{"formula": "(110) Na3SbO3 surface", "sg": "I-43m", "case": "outermost layer 2 Na, subsurface 2 O, from the bulk band edges", "xc": "DFT-HSE06", "surface ionization potential [eV]": 4.47}
{"formula": "(010) VZnO3 surface", "sg": "P-1", "case": "outermost layer O, subsurface VO, from the bulk band edges", "xc": "DFT-HSE06", "surface ionization potential [eV]": 6.55}
{"formula": "(010) Ga2TeSe2 surface", "sg": "Cc", "xc": "DFT-r2SCAN", "surface ionization potential [eV]": 5.02}
{"formula": "(001) MoCaO3 surface", "sg": "P21/c", "case": "outermost layer 2 O, subsurface Ca, from the bulk band edges", "xc": "r²SCAN+U", "surface ionization potential [eV]": 4.71}
{"formula": "(111) LaCa2KF8 surface", "sg": "P4/mmm", "xc": "DFT-r2SCAN", "surface ionization potential [eV]": 8.05}
{"formula": "(010) Ge2Si5C surface", "sg": "Cm", "case": "3.7 Å thin film", "xc": "DFT-PBEsol", "surface ionization potential [eV]": 4.80}
{"formula": "(110) AlIn7P8 surface", "sg": "F-43m", "case": "outermost layer P, subsurface In4P2, from the bulk band edges", "xc": "r²SCAN+rVV10", "surface ionization potential [eV]": 5.45}
{"formula": "(100) ZnBa2SbP surface", "sg": "P21/m", "case": "outermost layer P, subsurface Ba, from the bulk band edges", "xc": "r²SCAN+rVV10", "surface ionization potential [eV]": 3.04}
{"formula": "(110) BiGaPd2Zr2 surface", "sg": "I-42d", "case": "outermost layer BiGaPd2Zr2, subsurface BiGaPd2Zr2, from the bulk band edges", "xc": "DFT-r2SCAN", "surface ionization potential [eV]": 4.18}
{"formula": "(010) Mn2BaO3 surface", "sg": "Immm", "case": "outermost layer Mn2BaO3, subsurface Mn2BaO3, from the bulk band edges", "xc": "DFT-HSE06", "surface ionization potential [eV]": 4.09}
{"formula": "(001) GaAgGeSe4 surface", "sg": "I-4", "case": "outermost layer 2 Se, subsurface AgGa, from the bulk band edges", "xc": "r²SCAN+rVV10", "surface ionization potential [eV]": 5.99}
{"formula": "Ca3NiMnO6", "sg": "R-3c", "case": "(02-21) surface, ending in O over CaNiO (out of CaNiO2) and O, from the bulk band edges", "xc": "DFT-HSE06", "surface ionization potential [eV]": 6.24}